| crystal | symmetry | case | functional | remark | net moment [μB per atom] |
|---|---|---|---|---|---|
| Ca<sub>3</sub>La<sub>3</sub>Sn<sub>4</sub> | Amm2, no. 38 | - | DFT-r2SCAN | - | 0.1 |
| Sr<sub>2</sub>VO<sub>4</sub> | P2<sub>1</sub>/c, no. 14 | - | r2SCAN+U | - | 0.0 |
| ScInN2 | R-3m | - | DFT-r2SCAN | - | 0.0 |
| MnFe<sub>3</sub>Pd<sub>3</sub>Ni | Pmm2, no. 25 | +2.4% biaxial strain in the (001) plane | DFT-r2SCAN | - | 1.9 |
| Y3Fe2Al4 | P-1 | - | DFT-r2SCAN | - | 0.5 |
| TaMnIrNi | Pmmm, no. 47 | on the lattice of VMnIrNi | WC | - | 0.3 |
| KTlTaBr6 | P-31c | - | r2SCAN+rVV10 | - | 0.1 |
| TiVMoSe5 | P-3 | - | r2SCAN+rVV10 | the magnetic order is undecided | 0.0 |
| CaFeGe2O6 | P21/c | - | r2SCAN+U | - | 0.0 |
| Yb<sub>3</sub>Ni<sub>6</sub>Si<sub>2</sub> | Im-3m, no. 229 | - | DFT-r2SCAN | - | 0.0 |
| PtTiSF<sub>6</sub> | P-1, no. 2 | - | r2SCAN+U+rVV10 | - | 0.0 |
| HfV<sub>6</sub>Rh | Pm, no. 6 | - | DFT-r2SCAN | - | 0.0 |
| Li<sub>3</sub>Ag<sub>6</sub>In | P2<sub>1</sub>/m, no. 11 | - | DFT-r2SCAN | - | 0.0 |
| Mg2Hf3Se8 | P213 | - | r2SCAN+rVV10 | - | 0.0 |
| Cr2RhPuO8 | Cmmm | - | r2SCAN+U | - | 0.6 |
| MnRe<sub>2</sub>O<sub>8</sub> | P-3m1, no. 164 | +0.5% biaxial strain in the (0001) plane | r2SCAN+rVV10 | not the ground state | 0.5 |
| Sr<sub>4</sub>MnTiO<sub>8</sub> | Cmmm, no. 65 | - | r2SCAN+U | - | 0.0 |
| CsHf<sub>2</sub>ZrTiN<sub>5</sub> | R3m, no. 160 | - | r2SCAN+rVV10 | - | 0.0 |
| Ga<sub>5</sub>Cr(BO<sub>3</sub>)<sub>6</sub> | P-1, no. 2 | - | DFT-r2SCAN | the magnetic order is undecided | 0.1 |
| CoGeO<sub>3</sub> | R32, no. 155 | spins ferromagnetic | DFT-r2SCAN | - | 0.6 |
| Cs<sub>2</sub>TlV<sub>3</sub>F<sub>12</sub> | P-1, no. 2 | - | r2SCAN+U | - | 0.3 |
| Cs3Li2InSn3 | Pnma | - | DFT-r2SCAN | - | 0.0 |
| Mn<sub>2</sub>AsF | I2<sub>1</sub>2<sub>1</sub>2<sub>1</sub>, no. 24 | - | DFT-r2SCAN | - | 0.0 |
| CeYO2Se | Cm | - | DFT-r2SCAN | - | 0.2 |
| TaNi<sub>9</sub>As<sub>2</sub> | P4/mmm, no. 123 | - | DFT-r2SCAN | - | 0.2 |
| LaFeCuAl<sub>5</sub> | Imm2, no. 44 | - | DFT-r2SCAN | - | 0.0 |
| LiBa<sub>2</sub>PuO<sub>6</sub> | Fm-3m, no. 225 | - | DFT-r2SCAN | - | 0.0 |
| Li<sub>2</sub>Ti<sub>6</sub>O<sub>13</sub> | C2/m, no. 12 | - | DFT-r2SCAN | - | 0.0 |
| pyrite-type RhSe2 | Pa-3 | - | vdW-DF2 | - | 0.0 |
| Ca3Ga2V3O12 | Ia-3d | - | DFT-r2SCAN | the magnetic order is undecided | 0.1 |
| Mn<sub>4</sub>Ge<sub>7</sub> | P-4c2, no. 116 | - | DFT-r2SCAN | - | 0.0 |
| CsGaRhRuO<sub>6</sub> | C222<sub>1</sub>, no. 20 | - | r2SCAN+rVV10 | - | 0.0 |